C14 TiCr2 (P63/mmc)
functional: r²SCAN0
spin moment of titanium: 1.34 μ_B
spin moment of chromium: 3.57 μ_B